formula, space group, theory, remark, result
Rb2Sn(OH)6, R-3, r2SCAN shifted to the HSE06 gap, -, refractive index at 589 nm (E ⊥ c) 1.61; refractive index at 589 nm for light polarized along c 1.62
C30H32N2O2S2Si2, P-1, HSE, -, calculated band gap 2.44 eV
Ag2 B1, "P6₃/mmc, #194", MACE-MPA-0 (machine-learned potential), without LO-TO splitting, highest optical phonon frequency at Γ 381 1/cm
K3 La3 O8 Pt1, "R-3m, #166", r2SCAN shifted to the HSE06 gap, -, threshold energy for direct absorption of 1 per micrometer 4.45 eV; calculated absorption onset relative to the band gap 1.33 eV; threshold energy for direct absorption of 10 per micrometer 4.81 eV; direct absorption coefficient at 589 nm 0.00 per μm; limiting efficiency of a 0.5-micrometre-thick solar cell based on the direct absorption spectrum 0.3 %